DFT results

r2SCAN predicts that Pm15YSe8O48 (P1) has a unit cell volume of 931.7 Å³, a number of formula units Z of 1 and a volume per atom of 12.94 Å³.
r2SCAN predicts that Ag2Pt3 (R-3m) has a unit cell volume (hexagonal axes, Z = 3) of 238.0 Å³.
PBEsol predicts that Br5NiRb2 (I4mm) has a unit cell volume (16 atoms) of 520.9 Å³.
r2SCAN gives Ba4F4FeGa2S6 (Pnma) a unit cell volume (Z = 4) of 1465 Å³.
WC gives BiK4Na2P (P-6m2) a unit cell volume (Z = 1) of 275.8 Å³ and a volume per atom of 34.47 Å³.
r²SCAN+U gives cobaltosic oxide (I-4) a unit cell volume of 184.2 Å³ and a number of formula units Z of 2.
r²SCAN+rVV10 gives ZrNSe (P21/m) a unit cell volume of 242.2 Å³ and a number of atoms in the cell of 12.
r2SCAN gives B4TaTi (P6/mmm) a unit cell volume of 52.79 Å³, a number of atoms in the cell of 6 and a volume per atom of 8.799 Å³.
r2SCAN gives antiperovskite CSc3Sn a unit cell volume (5 atoms) of 92.50 Å³.
PET-OMAD-S (machine-learned potential) predicts that foordite (tin niobate) has a unit cell volume (Z = 4) of 463.3 Å³ and a volume per atom of 12.87 Å³.
r²SCAN+rVV10 predicts that As3O12Pb4Rb (P63) has a unit cell volume of 656.4 Å³ and a number of atoms in the cell of 40.
r2SCAN gives Ca3O5Sn (I4/mcm) a unit cell volume of 503.4 Å³, a number of formula units Z of 4 and a volume per atom of 13.98 Å³.
PBEsol predicts that AlGa2P3 (I-4m2) has a unit cell volume (Z = 2) of 242.7 Å³.
PBE predicts that AgCoNiTi (P4mm) has a unit cell volume (4 atoms) of 54.57 Å³.
r2SCAN gives La3YAl8 (R3m) a unit cell volume (hexagonal axes) of 787.3 Å³, a number of formula units Z of 3 and a volume per atom of 21.87 Å³.
SevenNet-0 (machine-learned potential) predicts that Sc4AlN5 (I4/mmm) has a unit cell volume (20 atoms) of 218.4 Å³.
PBE predicts that Cu2NiZn (P4/mmm) has a unit cell volume (4 atoms) of 48.07 Å³ and a volume per atom of 12.02 Å³.
WC predicts that TiGeO4 (Cmmm) has a unit cell volume (12 atoms) of 121.0 Å³ and a volume per atom of 10.09 Å³.
r2SCAN gives FO2RbSe (P21/m) a unit cell volume of 201.1 Å³ and a number of atoms in the cell of 10.
r2SCAN gives B2Ba3PtRh6 (R-3m) a unit cell volume (hexagonal axes, Z = 3) of 634.0 Å³.
r²SCAN+D4 gives AlPt5Te2 (I4/mmm) a unit cell volume of 311.2 Å³, a number of atoms in the cell of 16 and a volume per atom of 19.45 Å³.
WC predicts that Al3As2GaSb2 (P-4m2) has a unit cell volume of 206.2 Å³ and a number of atoms in the cell of 8.
PBE gives CoErSn (Pnma) a unit cell volume of 235.8 Å³ and a number of atoms in the cell of 12.
r2SCAN gives BiMgRb (P4/nmm) a unit cell volume of 216.0 Å³ and a number of atoms in the cell of 6.
r²SCAN+D4 gives rock-salt CsCl (Fm-3m) a unit cell volume of 339.9 Å³ and a number of formula units Z of 4.
PBE predicts that NaSb3Zn4 (P4/mmm) has a unit cell volume of 206.2 Å³ and a number of formula units Z of 1.
PBEsol predicts that Ba2SeSr2Te7Ti2 (P1) has a unit cell volume of 479.0 Å³ and a number of formula units Z of 1.
r²SCAN+D3(BJ) predicts that bct indium metal has a unit cell volume of 51.06 Å³ and a number of atoms in the cell of 2.
PBEsol predicts that CGePb2 (Fmm2) has a unit cell volume (Z = 4) of 429.9 Å³ and a volume per atom of 26.87 Å³.
MACE-MPA-0+D3(BJ) (machine-learned potential) gives BaOSnSr2 (P4/mmm) a unit cell volume (5 atoms) of 143.3 Å³.
r²SCAN+rVV10 predicts that Ga2S2Te (I41md) has a unit cell volume of 508.6 Å³ and a number of atoms in the cell of 20.
PBEsol predicts that RbBrF2 (R-3m) has a unit cell volume (hexagonal axes) of 322.4 Å³ and a number of atoms in the cell of 12.